DFT results

| Compound | Symmetry | Functional | Result | experimental value |
|---|---|---|---|---|
| ZrNbGe | I4/mmm | PBEsol+DMFT | electronic heat capacity coefficient γ 3.705 mJ/(mol K²) | - |
| TiReCo<sub>4</sub> | F-43m | PBEsol+DMFT | electronic heat capacity coefficient γ 40.200 mJ/(mol K²) | - |
| Zr<sub>6</sub>Rh<sub>5</sub>Pt | Immm | r2SCAN | energy above hull 101 meV/atom; cohesive energy 6.41 eV/atom; states at Fermi level 0.80 per eV per atom; unenhanced Sommerfeld coefficient 22.6 mJ/(mol K²); density 9.70 g/cm³; formation energy with spin-orbit coupling -0.823 eV/atom | - |
| Sr<sub>2</sub>Au<sub>2</sub>Al | Fdd2 | r2SCAN | energy above hull 37 meV/atom; cohesive energy 3.51 eV/atom; states at Fermi level 0.67 per eV per atom; unenhanced Sommerfeld coefficient 7.90 mJ/(mol K²); density 7.40 g/cm³; formation energy with spin-orbit coupling -0.716 eV/atom | - |
| Ca<sub>6</sub>RhPd<sub>5</sub> | Cmmm | r2SCAN | energy above hull 37 meV/atom; cohesive energy 3.80 eV/atom; states at Fermi level 0.34 per eV per atom; unenhanced Sommerfeld coefficient 9.7 mJ/(mol K²); density 5.73 g/cm³ | - |
| Mo2Si2O7 | C2/m | a learned potential, quasi-harmonic to first order, at constant pressure, without any electrons' part, on a structure that the potential relaxed and DFT didn't | heat capacity at constant pressure at 300 K by a learned potential 183 J/(mol K) | - |
| UPt<sub>2</sub> | Cmcm | r2SCAN | energy above hull 45 meV/atom; cohesive energy 6.53 eV/atom; states at Fermi level 0.61 per eV per atom; unenhanced Sommerfeld coefficient 4.29 mJ/(mol K²); density 17.67 g/cm³; formation energy with spin-orbit coupling -0.916 eV/atom | UPt2 (phase not stated): Sommerfeld coefficient 77.1 mJ/(mol K²) (polycrystal, specific heat) |
| Li<sub>13</sub>Ni<sub>6</sub>Ge<sub>5</sub>O<sub>21</sub>F<sub>3</sub> | Cm | a learned potential, quasi-harmonic to first order, at constant pressure, without any electrons' part, on a structure that the potential relaxed and DFT didn't | heat capacity at constant pressure at 300 K by a learned potential 917 J/(mol K) | - |